- V4WMo5 (No. 123): r²SCAN reflectance trough wavelength 410 nm, reflectance at the dip minimum 55 %
- VFeIrGa (F-43m): r²SCAN reflectance trough wavelength 540 nm, reflectance at the dip minimum 51 %
- Ti (titanium) (No. 69): r²SCAN reflectance trough wavelength 540 nm, reflectance at the dip minimum 43 %
- Ti2Ta2In (No. 139): r²SCAN reflectance trough wavelength 410 nm, reflectance at the dip minimum 42 %
- Sc2HfRh3Ge3 (No. 38): r²SCAN reflectance trough wavelength 520 nm, reflectance at the dip minimum 45 %
- CuSnSb2 (No. 122): r²SCAN+rVV10 reflectance trough wavelength 620 nm, reflectance at the dip minimum 32 %
- ZrNiPd2 (No. 123): r²SCAN reflectance trough wavelength 450 nm, reflectance at the dip minimum 59 %
- ZrNbAl2 (P4/mmm): r²SCAN reflectance trough wavelength 550 nm, reflectance at the dip minimum 45 %
- Y6Mg23Sb (No. 225): r²SCAN reflectance trough wavelength 700 nm, reflectance at the dip minimum 62 %
- ErMnGe (No. 62): r²SCAN reflectance trough wavelength 610 nm, reflectance at the dip minimum 42 %
- Ti2IrPd2PtAl2 (No. 115): r²SCAN reflectance trough wavelength 430 nm, reflectance at the dip minimum 39 %
- Mn2RhPt (I4/mmm): r²SCAN reflectance trough wavelength 410 nm, reflectance at the dip minimum 58 %